Calculated properties

| formula | symmetry | method | result |
|---|---|---|---|
| Li2RaSiSe4 | I-42m | PET-MAD-S 1.6 (machine-learned potential) | unit cell volume 427.8 Å³; number of atoms in the cell 16 |
| Li5BiO | F-43m | DFT (PBE) | unit cell volume 498.3 Å³; number of formula units Z 4 |
| Hf2TiVO8 | Cm | r2SCAN meta-GGA | unit cell volume 314.1 Å³; number of atoms in the cell 24 |
| Ir2PtNiSi4 | Amm2 | DFT (PBEsol) | unit cell volume 210.2 Å³; number of formula units Z 2 |
| Zn3CdBi | P2_1/m | DFT (PBEsol) | unit cell volume 192.3 Å³; number of atoms in the cell 10 |
| phenakite-type FLiBe | - | MACE-MPA-0 (a learned potential that was trained on PBE), at its own relaxed structure and not DFT's | unit cell volume (hexagonal axes, Z = 18) 1474 Å³ |
| Cu3Cl4 | I-42m | B3LYP | unit cell volume (Z = 2) 329.4 Å³ |
| rubidium metatitanate | Cmce | r2SCAN meta-GGA | unit cell volume 956.6 Å³; number of atoms in the cell 48 |
| CaLaNi | Cmcm | SevenNet-l3i5 (machine-learned potential) | unit cell volume (Z = 4) 348.7 Å³ |
| CdPt5P | P4/mmm | HSEsol | unit cell volume (7 atoms) 106.6 Å³ |
| (SF3)(BF4) | R3m | PBE+D3 | unit cell volume (hexagonal axes, 27 atoms) 413.4 Å³ |
| W3Al | Pm-3n | r2SCAN meta-GGA | unit cell volume 122.9 Å³; number of atoms in the cell 8 |
| Cs3SbSe3 | P2_13 | HSEsol | unit cell volume (28 atoms) 1176 Å³ |
| InSnBi | P6_3/mmc | r2SCAN+rVV10 | unit cell volume 172.2 Å³; number of atoms in the cell 6 |
| PtNi3GeSi | P3m1 | PET-OMat-S (machine-learned potential) | unit cell volume (Z = 1) 74.01 Å³ |
| Ca2Sc2O5 | Cmcm | PBE0 | unit cell volume (Z = 4) 445.3 Å³ |
| AuPbSb | P6_3mc | r2SCAN+rVV10 | unit cell volume (Z = 2) 161.4 Å³; volume per atom 26.90 Å³ |
| Pb4C3Ge | Cm | PET-OMAD-S (machine-learned potential) | unit cell volume 322.1 Å³; number of atoms in the cell 16 |
| BaSr3Li4Sb4 | C2/m | HSE06 hybrid DFT | unit cell volume 694.9 Å³; number of formula units Z 2 |
| Nb2MoNi | Fm-3m | r2SCAN meta-GGA | unit cell volume 250.1 Å³; number of formula units Z 4 |
| Ga3Al2As4Sb | Imm2 | PET-OMAD-S (machine-learned potential) | unit cell volume 478.4 Å³; number of atoms in the cell 20 |
| LiTlI4 | C2 | DFT (PBE) | unit cell volume (Z = 6) 2425 Å³ |
| CaPbTe2 | P4/mmm | r2SCAN meta-GGA | unit cell volume (4 atoms) 135.5 Å³ |
| CsCuHfSe3 | Cmcm | DFT (PBE) | unit cell volume 654.7 Å³; number of formula units Z 4 |
| AgTe2Se | I4/mmm | SevenNet-l3i5 (machine-learned potential) | unit cell volume 212.6 Å³; number of atoms in the cell 8 |
| wurtzite magnesium oxide | - | PET-MAD-S 1.6 (machine-learned potential) | unit cell volume (4 atoms) 47.17 Å³ |
| ScFe2Ga4 | I4/mmm | DFT (PBEsol) | unit cell volume 197.3 Å³; number of atoms in the cell 14 |
| Zn2PBr | P3m1 | PBE+D3(BJ) | unit cell volume (Z = 1) 93.68 Å³ |
| IrGeP | Pmn21 | BLYP | unit cell volume 104.3 Å³; number of formula units Z 2 |
| NiBiSb | Pmn2_1 | r2SCAN meta-GGA | unit cell volume 135.1 Å³; number of formula units Z 2 |
| NaTi2W4Bi2 | I4/mmm | r2SCAN meta-GGA | unit cell volume 352.6 Å³; number of formula units Z 2; volume per atom 19.59 Å³ |
| CaCuP | P63/mmc | r2SCAN meta-GGA | unit cell volume 110.3 Å³; number of atoms in the cell 6 |